[r2SCAN meta-GGA] CdZn3Se2Te2 (R3m), +0.75% uniaxial strain along [11-20] (remark: without LO-TO splitting): top optical phonon = 223 cm-1
[r2SCAN+U] CaMg14MnO16 (P4/mmm): energy of formation = -3.0 eV/atom
[r2SCAN+rVV10] La3Bi2Te (Immm): reflectance (450 nm) = 36 %, reflectance (550 nm) = 36 %, reflectance (633 nm) = 35 %, reflectance (650 nm) = 35 %
[r2SCAN with HSE06's shift] B0.56Zn0.21Si0.15K0.08O1.39 glass (remark: a learned potential made the glass): calculated Tauc gap = 5.525 eV, refractive index at 633 nm = 1.566
[r2SCAN+U] Ac2FeInO6 (C2/m): distance to the next valence band of its spin = 0.36 eV
[DFT (PBEsol)] BeCuGaS3 (Cm), on the lattice of BeCuGaSe3: lowest optical phonon at the zone centre (negative if imaginary) = 72.68 cm⁻¹
[r2SCAN meta-GGA] CrAsSe (P2_13), absolute temperature 300 K: cubic forces at classical thermal displacements percent of harmonic = 16, four phonon percent of heat carrying phonons scattering = 4, tunnelling percent of conductivity = 1
[HSE06 hybrid DFT] CsNa2MoF6 (P2_1/c): calculated band gap = 3.9 eV
[r2SCAN meta-GGA] Ca2Ce3PuN6 (C2/m): net moment = 0.5 μB/atom
[r2SCAN meta-GGA] Zr5CuZn4 (P4/mmm): colour CIELAB (L*) = 79, colour CIELAB (a*) = -1, colour CIELAB (b*) = 3, colour CIELAB (C*) = 3
[r2SCAN meta-GGA] NaTl3(SeO4)2 (P-3m1): energy above hull = 4 meV/atom, cohesive energy = 3.56 eV/atom, density = 6.42 g/cm³, formation energy with spin-orbit coupling = -1.009 eV/atom
[HSE06 hybrid DFT] zinc-blende InP (F-43m), Be on In's site next to N on P's site: transition level above valence band (+2/-1) = 0.18 eV, transition level below conduction band (+2/-1) = 1.17 eV
[r2SCAN+rVV10] Ba3SrS (Pm-3m): field gradient's asymmetry (Ba) = 0.00
[r2SCAN meta-GGA] glassy Fe0.66Nb0.2B0.14 (remark: a learned potential made the glass): harmonic heat capacity (100 K) = 0.220 J/(g K), harmonic heat capacity (150 K) = 0.299 J/(g K), harmonic heat capacity (200 K) = 0.343 J/(g K), harmonic heat capacity (250 K) = 0.370 J/(g K), harmonic heat capacity (300 K) = 0.388 J/(g K), harmonic heat capacity (400 K) = 0.407 J/(g K)
[DSH] Rb2SeCl6 (Fm-3m): calculated band gap = 4.3 eV
[r2SCAN meta-GGA] Zr2V3Co (Amm2): site moments (Co) = -0.06 μB
[mBEEF] CsMgSb (P4/nmm): energy of formation = -0.6 eV/atom
[r2SCAN+rVV10] PbTe3 (P4/nmm): bulk modulus = 48 GPa
[r2SCAN meta-GGA] CaAg2Al5 (Immm): resistivity times mean free path along worst axis = 20.0 ×10⁻¹⁶ Ω m²
[r2SCAN+rVV10] CsRbAgBi (P2_1/m): mean Bader charge (Cs) = 0.69 e, mean Bader charge (Rb) = 0.71 e, mean Bader charge (Ag) = -0.34 e, mean Bader charge (Bi) = -1.06 e
[HSEsol] Cs2Pt3Se4 (Fmmm): calculated band gap = 2.2 eV
[r2SCAN meta-GGA] BaIr6Al12 (R-3m): states at the Fermi level per eV per atom of its element (Ba 5d) = 0.30, states at the Fermi level per eV per atom of its element (Ir 5d) = 0.24, states at the Fermi level per eV per atom of its element (Al 3p) = 0.23
[r2SCAN meta-GGA] Ni3Pt2Cu3 (Pmmm): sizes of spin moments (with spin-orbit coupling, Pt) = 0.19 μB, net spin moment (with spin-orbit coupling) = 2.66 μB per formula unit
[r2SCAN meta-GGA] CuCdAlTe3 (Cc), (101) surface: surface energy = 0.3 J/m2
[SevenNet-l3i5 (machine-learned potential)] open-framework silicon (Si24), ε = +1.6% along [010], all other strain components zero: lowest optical phonon at the zone centre (negative if imaginary) = 59.95 cm⁻¹
[r2SCAN+SOC] Mn6CoRu (Cmmm): magnetic anisotropy constant = 0.39 MJ/m³, magnetic anisotropy energy = 0.038 meV per magnetic atom, magnetic anisotropy field = 1.0 T, magnetic hardness parameter = 0.73, bound on the energy product = 185 kJ/m³, spin magnetisation = 0.97 T
[r2SCAN meta-GGA] Rb4BaF5 (I4/m): bulk modulus = 12 GPa
[r2SCAN meta-GGA] VAu8Al2 (Cm): volume = 17 Å³/atom
[SevenNet-0 (machine-learned potential)] CoGa2Al6 (P-62m) (remark: doubtful: it relaxed to a cell whose proportions differ from the given one's by over 8%): volume = 17 Å³/atom
[r2SCAN+rVV10] Pt33Te31 (R3m): volume = 22 Å³/atom
[r2SCAN with HSE06 band edges] Ge(SeO3)2 (P2_1/c), terbium atom occupying a germanium lattice site, growth conditions most conducive to defect formation: formation energy with Fermi level in mid gap = 2.03 eV
[r2SCAN+rVV10] C8H24AlGe2P (P-1): mean Bader charge (Al) = 2.30 e, mean Bader charge (Ge) = 1.41 e, mean Bader charge (C) = -0.52 e, mean Bader charge (P) = -1.39 e, mean Bader charge (H) = 0.02 e